[r2SCAN+rVV10 shifted to the HSE06 gap] In2ZrF6 [C2/m]: 589 nm refractive index for polarization 49° off the c-axis = 1.82, RI at 589 nm (along b) = 1.83, principal refractive index at 589 nm (30° from a) = 2.26
[r2SCAN+rVV10 shifted to the HSE06 gap] hexagonal ordered Ta0.5Nb0.5Se2 [P-6m2]: refractive index for 589 nm light polarised normal to the c axis = 3.10, index of refraction along c at a wavelength of 589 nm = 2.59
[r2SCAN shifted to the HSE06 gap] monoclinic LaP2 [P21/c]: 589 nm refractive index for polarization 33° off the c-axis = 3.99, principal refractive index at 589 nm (17° from a) = 4.13, RI at 589 nm (along b) = 4.54
[r2SCAN shifted to the HSE06 gap + SOC] rhombohedral LiTlPb2Cl6 [R3]: refractive index for 589 nm light polarised normal to the c axis = 2.14, index of refraction along c at a wavelength of 589 nm = 2.11
[r2SCAN+rVV10 shifted to the HSE06 gap] orthorhombic ordered Cs0.4Na0.6Cl [Immm]: real part of the refractive index for E ∥ a at 589 nm = 1.59, RI at 589 nm (along b) = 1.58, index of refraction along c at a wavelength of 589 nm = 1.59
[r2SCAN+rVV10 shifted to the HSE06 gap] trigonal CsDyGeBr6 [P312]: refractive index for 589 nm light polarised normal to the c axis = 1.96, index of refraction along c at a wavelength of 589 nm = 1.91
[r2SCAN+U+rVV10 shifted to the HSE06 gap] monoclinic LiTiBr4 [P2/m]: 589 nm refractive index for polarization 32° off the c-axis = 1.99, RI at 589 nm (along b) = 2.06, principal refractive index at 589 nm (32° from a) = 2.19
[r2SCAN shifted to the HSE06 gap] trigonal SrAlRuO6 [P312]: refractive index for 589 nm light polarised normal to the c axis = 1.66, index of refraction along c at a wavelength of 589 nm = 2.79